{"formula": "MgZn₂Ti₃O₈", "sg": "No. 12", "xc": "r2SCAN+U", "Neel temperature [K]": 49, "magnetic transition temperature from mean-field theory (MFT) [K]": 68, "TCW [K]": -16, "total magnon bandwidth W_mag [meV]": 49, "maximum magnon velocity v_max [km s⁻¹]": 15, "velocity of the slowest spin waves [km s⁻¹]": 9.5}
{"formula": "GdHO", "sg": "No. 216", "xc": "r²SCAN", "Neel temperature [K]": 3.5, "magnetic transition temperature from mean-field theory (MFT) [K]": 10, "TCW [K]": -34, "total magnon bandwidth W_mag [meV]": 1.1, "maximum magnon velocity v_max [km s⁻¹]": 0.43}
{"formula": "Sr₄Ru₂O₉", "sg": "No. 150", "xc": "r²SCAN", "remark": "With all its spins parallel, the crystal lies 169 meV per spin above this order in r2SCAN, which is far more than in the model. So its spins don't follow the model, and none of these values can be relied on", "Neel temperature [K]": 70, "total magnon bandwidth W_mag [meV]": 25}
{"formula": "BaAg(SeO3)2", "sg": "C2/c", "xc": "r²SCAN", "Neel temperature [K]": 60, "magnetic transition temperature from mean-field theory (MFT) [K]": 110, "TCW [K]": -116, "total magnon bandwidth W_mag [meV]": 58, "maximum magnon velocity v_max [km s⁻¹]": 36, "velocity of the slowest spin waves [km s⁻¹]": 11}
{"formula": "C30H28Cu2N6O12", "sg": "P-1", "xc": "r2SCAN+rVV10", "Neel temperature [K]": 1.6, "magnetic transition temperature from mean-field theory (MFT) [K]": 5.5, "TCW [K]": -5.8, "total magnon bandwidth W_mag [meV]": 2.5, "maximum magnon velocity v_max [km s⁻¹]": 1.5, "velocity of the slowest spin waves [km s⁻¹]": 0.44}
{"formula": "CaZnMn(AsO4)2(OH)·H2O", "sg": "P1", "xc": "r2SCAN+U", "Neel temperature [K]": 6.2, "magnetic transition temperature from mean-field theory (MFT) [K]": 13, "TCW [K]": -7.3, "total magnon bandwidth W_mag [meV]": 2.1, "maximum magnon velocity v_max [km s⁻¹]": 1.2, "velocity of the slowest spin waves [km s⁻¹]": 0.24}
{"formula": "YScIn", "sg": "No. 107", "xc": "r²SCAN", "Neel temperature [K]": 300, "magnetic transition temperature from mean-field theory (MFT) [K]": 545, "total magnon bandwidth W_mag [meV]": 662}
{"formula": "MnP-type RuP", "xc": "r²SCAN", "Neel temperature [K]": 91, "magnetic transition temperature from mean-field theory (MFT) [K]": 152, "TCW [K]": 97, "total magnon bandwidth W_mag [meV]": 502, "maximum magnon velocity v_max [km s⁻¹]": 83}
{"formula": "SrNiF₄", "sg": "No. 14", "xc": "r2SCAN+U", "Neel temperature [K]": 30, "magnetic transition temperature from mean-field theory (MFT) [K]": 84, "TCW [K]": -85, "total magnon bandwidth W_mag [meV]": 22, "maximum magnon velocity v_max [km s⁻¹]": 11}
{"formula": "CsNi(SCN)3", "sg": "P21/c", "xc": "r²SCAN", "Neel temperature [K]": 3.5, "magnetic transition temperature from mean-field theory (MFT) [K]": 16, "TCW [K]": 13, "total magnon bandwidth W_mag [meV]": 8.2, "maximum magnon velocity v_max [km s⁻¹]": 0.92}
{"formula": "ZrGeMoO₆", "sg": "No. 102", "xc": "r2SCAN+U", "Neel temperature [K]": 35, "magnetic transition temperature from mean-field theory (MFT) [K]": 48, "TCW [K]": -49, "total magnon bandwidth W_mag [meV]": 13, "maximum magnon velocity v_max [km s⁻¹]": 5.5}
{"formula": "TaNbVO₆", "sg": "No. 163", "xc": "r2SCAN+U", "Neel temperature [K]": 14, "magnetic transition temperature from mean-field theory (MFT) [K]": 23, "TCW [K]": -58, "total magnon bandwidth W_mag [meV]": 6.8, "maximum magnon velocity v_max [km s⁻¹]": 4.3, "velocity of the slowest spin waves [km s⁻¹]": 1.7}
{"formula": "MnGa2Se3S", "sg": "P1", "xc": "r²SCAN", "Neel temperature [K]": 15, "magnetic transition temperature from mean-field theory (MFT) [K]": 22, "TCW [K]": -39, "total magnon bandwidth W_mag [meV]": 3.1, "maximum magnon velocity v_max [km s⁻¹]": 2.5, "velocity of the slowest spin waves [km s⁻¹]": 0.35}
{"formula": "PbAc₂NiO₆", "sg": "No. 12", "xc": "r2SCAN+U", "Neel temperature [K]": 35, "magnetic transition temperature from mean-field theory (MFT) [K]": 60, "TCW [K]": -109, "total magnon bandwidth W_mag [meV]": 24, "maximum magnon velocity v_max [km s⁻¹]": 15, "velocity of the slowest spin waves [km s⁻¹]": 5.0}
{"formula": "RbNaRhCl₆", "sg": "No. 149", "xc": "r2SCAN+rVV10", "Neel temperature [K]": 7.1, "magnetic transition temperature from mean-field theory (MFT) [K]": 12, "TCW [K]": -5.5, "total magnon bandwidth W_mag [meV]": 6.9, "maximum magnon velocity v_max [km s⁻¹]": 4.6, "velocity of the slowest spin waves [km s⁻¹]": 1.9}
{"formula": "Ba2MnTeSe2", "sg": "Pnma", "xc": "r²SCAN", "Neel temperature [K]": 21, "magnetic transition temperature from mean-field theory (MFT) [K]": 136, "TCW [K]": -173, "total magnon bandwidth W_mag [meV]": 15}